## rock-salt cadmium(II) oxide
r2SCAN meta-GGA results
ρ_calc: 8.18 g/cm3
atomisation energy per atom: 3.21 eV per atom
measured: density 8.15 g/cm³ (293 K, crystalline), cohesive energy 3.1916 eV per atom (cubic, 0 K)

## SrMg2Pd (Cmcm, #63)
r2SCAN meta-GGA results
ρ_calc: 3.98 g/cm3
decomposition energy (negative if stable): -16 meV/atom
atomisation energy per atom: 2.78 eV per atom
DOS at the Fermi level: 0.60 per eV per atom

## CdAl4As4Se (R3m)
r2SCAN meta-GGA results
ρ_calc: 4.17 g/cm3
decomposition energy (negative if stable): 11 meV/atom
atomisation energy per atom: 3.59 eV per atom

## LaBiTc2O10 (P1)
r2SCAN meta-GGA results
ρ_calc: 5.31 g/cm3
decomposition energy (negative if stable): 20 meV/atom
atomisation energy per atom: 5.25 eV per atom

## cubic cesium lead tribromide, +0.5% [110] uniaxial strain
r2SCAN meta-GGA results
ρ_calc: 4.580 g/cm3
average nearest-neighbour interatomic distance: 3.216 Å
minimum first-shell distance around Cs: 4.188 Å
maximum distance from Cs to its first-shell neighbors: 4.224 Å
average lateral strain: -0.185 %
measured: unstrained CsPbBr3 (orthorhombic, Pnma): density 4.86 g/cm³

## CrTiCoSi (F-43m, #216)
GGA-PBEsol results
ρ_calc: 6.614 g/cm3
average nearest-neighbour interatomic distance: 2.479 Å
lattice parameter along the a axis: 5.725 Å
mean bond length between the Ti site and its 8 nearest neighbours: 2.479 Å

## Mn3Ge7 (Im-3m)
r2SCAN meta-GGA results
ρ_calc: 7.09 g/cm3
decomposition energy (negative if stable): 274 meV/atom
atomisation energy per atom: 3.50 eV per atom
DOS at the Fermi level: 0.45 per eV per atom

## orthorhombic AIS
r2SCAN+rVV10 results
ρ_calc: 4.91 g/cm3
decomposition energy (negative if stable): -9 meV/atom
atomisation energy per atom: 3.55 eV per atom
measured: AgInS2 (chalcopyrite, I-42d): density 5 g/cm³ (low-temperature form)

## a-Ta0.73Al0.27O2.23
r2SCAN+rVV10 results
remark: a learned potential made the glass
volumetric mass density: 6.726 g/cm3
Young's modulus E: 93.175 GPa
⟨CN_cation⟩: 5.286
average bond length d_avg: 1.915 Å
formation energy relative to the pure elements: -3.051 eV per atom

## LiAgF4 (Cmc21, #36)
r2SCAN+rVV10 results
ρ_calc: 4.45 g/cm3
atomisation energy per atom: 3.24 eV per atom

## MgFe2Sb2O9 (Pnma)
r2SCAN+U results
ρ_calc: 4.66 g/cm3
decomposition energy (negative if stable): 325 meV/atom

## Ba8CuAuO8 (Cm), no spin
r2SCAN meta-GGA results
ρ_calc: 6.26 g/cm3
atomisation energy per atom: 4.92 eV per atom

## RbZnSb (P-6m2, #187)
r2SCAN meta-GGA results
ρ_calc: 4.464 g/cm3
average nearest-neighbour interatomic distance: 3.036 Å
lattice parameter along the a axis: 4.543 Å
length of lattice vector c: 5.674 Å
mean bond length between the Sb site and its 3 nearest neighbours: 2.623 Å

## RbAlP (C2/m, #12)
r2SCAN meta-GGA results
ρ_calc: 3.07 g/cm3
decomposition energy (negative if stable): 58 meV/atom
atomisation energy per atom: 3.16 eV per atom

## TiFeBe4 (P63mc, #186)
r2SCAN meta-GGA results
ρ_calc: 4.16 g/cm3
decomposition energy (negative if stable): -53 meV/atom
atomisation energy per atom: 4.39 eV per atom

## Ga4PAs2Sb (P-42m, #111)
r2SCAN meta-GGA results
ρ_calc: 5.130 g/cm3
average nearest-neighbour interatomic distance: 2.447 Å
lattice parameter along the a axis: 5.733 Å
length of lattice vector c: 5.726 Å
mean bond length between the Ga site and its 4 nearest neighbours: 2.483 Å

## NbV5Au2 (P-4m2, #115)
r2SCAN meta-GGA results
ρ_calc: 10.10 g/cm3
decomposition energy (negative if stable): 11 meV/atom
atomisation energy per atom: 4.70 eV per atom
DOS at the Fermi level: 0.94 per eV per atom

## a-Ta0.6La0.24Al0.16O2.1
r2SCAN+rVV10 results
remark: a learned potential made the glass
density d: 7.05 g/cm3

## Hf6Tl2O (Fm-3m, #225)
r2SCAN meta-GGA results
ρ_calc: 14.11 g/cm3
atomisation energy per atom: 5.59 eV per atom

## YBiIn2O6 (I4/mmm, #139)
r2SCAN+rVV10 results
ρ_calc: 8.10 g/cm3
decomposition energy (negative if stable): 283 meV/atom
atomisation energy per atom: 4.92 eV per atom

## ScNbP2 (P4/mmm, #123)
r2SCAN meta-GGA results
ρ_calc: 4.827 g/cm3
average nearest-neighbour interatomic distance: 2.576 Å
lattice parameter along the a axis: 3.653 Å
length of lattice vector c: 5.153 Å
mean bond length between the Nb site and its 6 nearest neighbours: 2.581 Å

## Sc2Fe2In (C2/m, #12)
r2SCAN meta-GGA results
ρ_calc: 5.95 g/cm3

## AgBiTe2 (silver bismuth telluride) (R-3m, #166)
r2SCAN+rVV10 results
ρ_calc: 8.15 g/cm3
decomposition energy (negative if stable): 15 meV/atom
atomisation energy per atom: 2.84 eV per atom
measured: AgBiTe2 (phase not stated): density 8.14 g/cm³ (X-ray density)

## NaTlRhMo2O3(PO4)3 (P1, #1)
r2SCAN+U results
ρ_calc: 4.76 g/cm3
decomposition energy (negative if stable): 63 meV/atom

## a-Al0.39B0.22Ca0.2Si0.19O1.5
r2SCAN+rVV10 results
remark: a learned potential made the glass
volumetric mass density: 2.709 g/cm3
Young's modulus E: 83.468 GPa
⟨CN_cation⟩: 4.435
average bond length d_avg: 1.877 Å
formation energy relative to the pure elements: -3.077 eV per atom

## Pt2Cr3O7 (P3, #143)
r2SCAN meta-GGA results
ρ_calc: 8.64 g/cm3
decomposition energy (negative if stable): 65 meV/atom
atomisation energy per atom: 5.15 eV per atom
DOS at the Fermi level: 0.03 per eV per atom

## LiB (Pmma)
GGA-PBEsol results
ρ_calc: 1.04 g/cm3
decomposition energy (negative if stable): 252 meV/atom
DOS at the Fermi level: 0.14 per eV per atom

## a-Ge0.41Te0.22As0.21Se0.16
r2SCAN+rVV10 results
remark: a learned potential made the glass
volumetric mass density: 5.130 g/cm3
Young's modulus E: 30.897 GPa
average coordination number: 3.040
average bond length d_avg: 2.549 Å
formation energy relative to the pure elements: 0.021 eV per atom

## Al5O3N3 (Pmm2, #25)
r2SCAN meta-GGA results
ρ_calc: 3.01 g/cm3
decomposition energy (negative if stable): 117 meV/atom
atomisation energy per atom: 5.99 eV per atom

## CeIr2Zn20 (Fd-3m, #227)
r2SCAN meta-GGA results
ρ_calc: 8.62 g/cm3

## Bi3InSe6 (Pm, #6)
r2SCAN+rVV10 results
ρ_calc: 7.17 g/cm3
decomposition energy (negative if stable): 8 meV/atom
atomisation energy per atom: 3.14 eV per atom

## Co0.61B0.34Fe0.05 amorphous alloy
r2SCAN meta-GGA results
remark: a learned potential made the glass
density d: 7.89 g/cm3